Computed values

Within G0W0 with the Bethe-Salpeter equation (from r2SCAN), MgSiF6 (magnesium hexafluorosilicate) (I4/m, #87) is found to have a calculated G0W0+BSE optical gap of 11.49 eV, an energy of the lowest-lying direct excitonic state at the G₀W₀+BSE level of 11.49 eV and a calculated exciton binding energy included in the optical gap of 1.89 eV.

Within G0W0 with the Bethe-Salpeter equation (from r2SCAN), PdNa2P2S6 (C2/m, #12) (remark: estimated for the indirect exciton, with the direct one at 1.87 eV) is found to have a calculated G0W0+BSE optical gap of 1.57 eV.

Mg2TiO4 (magnesium orthotitanate) (P4_122, #91) was studied in G0W0 with the Bethe-Salpeter equation (from r2SCAN), where its calculated G0W0+BSE optical gap equals 4.70 eV, its energy of the lowest-lying direct excitonic state at the G₀W₀+BSE level equals 4.70 eV and its calculated exciton binding energy included in the optical gap equals 1.38 eV.

Within G0W0 with the Bethe-Salpeter equation (from r2SCAN), Sr2ZrGeO6 (Fm-3m) is found to have a calculated G0W0+BSE optical gap of 5.89 eV, an energy of the lowest-lying direct excitonic state at the G₀W₀+BSE level of 5.89 eV and a calculated exciton binding energy included in the optical gap of 0.72 eV.

BaSi2O5 (barium disilicate) (Pmn2_1, #31) was studied in G0W0 with the Bethe-Salpeter equation (from r2SCAN) (remark: estimated for the indirect exciton, with the direct one at 7.21 eV), where its calculated G0W0+BSE optical gap equals 7.04 eV.

Within G0W0 with the Bethe-Salpeter equation (from r2SCAN), K2VO6As (P1, #1) is found to have a calculated G0W0+BSE optical gap of 3.26 eV, an energy of the lowest-lying direct excitonic state at the G₀W₀+BSE level of 3.27 eV and a calculated exciton binding energy included in the optical gap of 2.40 eV.

ScOCl (scandium oxychloride) (Pmmn, #59) was studied in G0W0 with the Bethe-Salpeter equation (from r2SCAN), where its calculated G0W0+BSE optical gap equals 6.41 eV, its energy of the lowest-lying direct excitonic state at the G₀W₀+BSE level equals 6.41 eV and its calculated exciton binding energy included in the optical gap equals 0.92 eV.

When MgSe (F-43m) is measured, the band gap is 4.0 eV (zincblende). zinc blende magnesium selenide was studied in G0W0 with the Bethe-Salpeter equation (from r2SCAN), where its calculated G0W0+BSE optical gap equals 4.45 eV, its energy of the lowest-lying direct excitonic state at the G₀W₀+BSE level equals 4.45 eV and its calculated exciton binding energy included in the optical gap equals 0.18 eV.